Cd2SnSiAs4 (Aem2)
functional: r²SCAN
cell volume V: 839.1 Å³
number of formula units Z: 4

orthorhombic Cu2ZnSiS4
functional: GGA-PBEsol
cell volume V (Z = 2): 281.1 Å³

LaYCu2Si2 (P-3m1)
functional: r²SCAN+D3(BJ)+SOC
cell volume V: 117.6 Å³
number of formula units Z: 1

BiAuOS (Cmme)
functional: r²SCAN+rVV10
cell volume V: 290.1 Å³
number of formula units Z: 4

corundum-type V2O3
functional: GGA-PBEsol
remark: doubtful
cell volume V (hexagonal axes): 281.9 Å³
number of atoms in the cell: 30

Co2PtNi (Cmmm)
functional: GGA-PBE
cell volume V: 98.54 Å³
number of atoms in the cell: 8

Hf3GaN2 (Immm)
functional: vdW-DF-cx
cell volume V (12 atoms): 170.8 Å³

LaFeO3 (P4/mbm)
functional: MACE-MPA-0 (machine-learned potential)
cell volume V: 124.9 Å³
number of formula units Z: 2

WS3 (P4/nmm)
functional: GGA-PBE
cell volume V (8 atoms): 265.2 Å³

LiCuPbN2 (P-4m2)
functional: SevenNet-l3i5 (machine-learned potential)
cell volume V: 67.92 Å³
number of atoms in the cell: 5
volume per atom: 13.58 Å³

TiTaC2 (R-3m)
functional: PET-OMAD-S (machine-learned potential)
cell volume V (hexagonal axes): 125.0 Å³
number of atoms in the cell: 12

Cr4Sb2P3 (Pmn2_1)
functional: r²SCAN+rVV10
cell volume V (Z = 4): 612.4 Å³